Au$_{3}$Zn$_{2}$Sn$_{2}$ [C2/m] | r2SCAN meta-GGA | field gradient Vzz (Zn): 4.58 ×10²¹ V/m² | field gradient's asymmetry (Zn): 0.02 | quadrupole coupling size (Zn): 13.5 MHz | highest NQR line (Zn): 4.05 MHz | field gradient Vzz (Sn): 5.40 ×10²¹ V/m² | field gradient's asymmetry (Sn): 0.01
AgHg$_{2}$InSe$_{4}$ [I$\bar{4}$2m] | r2SCAN+rVV10 | field gradient Vzz (Se): -11.9 ×10²¹ V/m² | field gradient's asymmetry (Se): 0.46
Ca$_{3}$Ge$_{2}$Si$_{2}$ [Immm] | r2SCAN meta-GGA | field gradient Vzz (Ge): -9.78 ×10²¹ V/m² | field gradient's asymmetry (Ge): 0.09 | quadrupole coupling size (Ge): 46.3 MHz | highest NQR line (Ge): 7.72 MHz | field gradient Vzz (Si): -3.06 ×10²¹ V/m² | field gradient's asymmetry (Si): 0.05
CaLaNiCu [Amm2] | r2SCAN meta-GGA | field gradient Vzz (Ca): -0.37 ×10²¹ V/m² | field gradient's asymmetry (Ca): 0.07 | quadrupole coupling size (Ca): 0.368 MHz | highest NQR line (Ca): 0.079 MHz | field gradient Vzz (La): -4.17 ×10²¹ V/m² | field gradient's asymmetry (La): 0.46
Na2BaMg(PO4)2 [P-3] | r2SCAN meta-GGA | field gradient Vzz (Na): 0.57 ×10²¹ V/m² | field gradient's asymmetry (Na): 0.00 | quadrupole coupling size (Na): 1.43 MHz | highest NQR line (Na): 0.714 MHz | field gradient Vzz (Ba): -10.3 ×10²¹ V/m² | field gradient's asymmetry (Ba): 0.00
CuZn2AlS4 [I-42m] | r2SCAN meta-GGA | field gradient Vzz (Cu): 1.28 ×10²¹ V/m² | field gradient's asymmetry (Cu): 0.00 | quadrupole coupling size (Cu): 6.80 MHz | highest NQR line (Cu): 3.40 MHz | field gradient Vzz (Zn): -0.32 ×10²¹ V/m² | field gradient's asymmetry (Zn): 0.00
Hf$_{6}$FeRu$_{5}$ [Immm] | r2SCAN meta-GGA | field gradient Vzz (Fe): -1.21 ×10²¹ V/m² | field gradient's asymmetry (Fe): 0.18
RaBOF$_{3}$ [P2$_{1}$/c] | r2SCAN meta-GGA | field gradient Vzz (O): 10.0 ×10²¹ V/m² | field gradient's asymmetry (O): 0.45 | quadrupole coupling size (O): 6.19 MHz | highest NQR line (O): 1.79 MHz
ordered MgSe$_{0.75}$S$_{0.25}$ [R3m] | r2SCAN+rVV10 | field gradient Vzz (S): -1.42 ×10²¹ V/m² | field gradient's asymmetry (S): 0.00 | quadrupole coupling size (S): 2.39 MHz | highest NQR line (S): 1.19 MHz
CaLaIrGe$_{2}$ [C2/m] | r2SCAN meta-GGA | field gradient Vzz (Ca): -1.80 ×10²¹ V/m² | field gradient's asymmetry (Ca): 0.13 | quadrupole coupling size (Ca): 1.77 MHz | highest NQR line (Ca): 0.379 MHz | field gradient Vzz (La): -2.60 ×10²¹ V/m²
Yb$_{3}$GeO [Pnma] | r2SCAN meta-GGA | field gradient Vzz (Ge): 4.50 ×10²¹ V/m² | field gradient's asymmetry (Ge): 0.71 | quadrupole coupling size (Ge): 21.3 MHz | highest NQR line (Ge): 3.40 MHz | field gradient Vzz (O): 0.25 ×10²¹ V/m² | field gradient's asymmetry (O): 0.25
FeSCl$_{7}$ [P2$_{1}$/c] | r2SCAN+U+rVV10 | field gradient Vzz (Fe): 0.44 ×10²¹ V/m² | field gradient's asymmetry (Fe): 0.78 | field gradient Vzz (S): -15.4 ×10²¹ V/m² | field gradient's asymmetry (S): 0.05 | quadrupole coupling size (S): 25.9 MHz | highest NQR line (S): 13.0 MHz
Ga$_{4}$BiSb$_{2}$Te [I$\bar{4}$2m] | r2SCAN+rVV10 | field gradient Vzz (Ga): 5.61 ×10²¹ V/m² | field gradient's asymmetry (Ga): 0.13 | quadrupole coupling size (Ga): 23.2 MHz | highest NQR line (Ga): 11.6 MHz | field gradient Vzz (Bi): -3.25 ×10²¹ V/m² | field gradient's asymmetry (Bi): 0.00
AgAlTeSe [Cc] | r2SCAN+rVV10 | field gradient Vzz (Te): -20.2 ×10²¹ V/m² | field gradient's asymmetry (Te): 0.72 | field gradient Vzz (Se): -10.3 ×10²¹ V/m² | field gradient's asymmetry (Se): 0.98
Sr$_{2}$CdBr$_{6}$ [P$\bar{3}$] | r2SCAN+rVV10 | field gradient Vzz (Sr): 1.52 ×10²¹ V/m² | field gradient's asymmetry (Sr): 0.00 | quadrupole coupling size (Sr): 11.2 MHz | highest NQR line (Sr): 1.87 MHz | field gradient Vzz (Cd): 5.07 ×10²¹ V/m² | field gradient's asymmetry (Cd): 0.00
ScRuZn4 [F-43m] | r2SCAN meta-GGA | field gradient Vzz (Sc): 0.00 ×10²¹ V/m² | field gradient Vzz (Ru): 0.00 ×10²¹ V/m² | field gradient Vzz (Zn): 1.79 ×10²¹ V/m² | field gradient's asymmetry (Zn): 0.00 | quadrupole coupling size (Zn): 5.29 MHz | highest NQR line (Zn): 1.59 MHz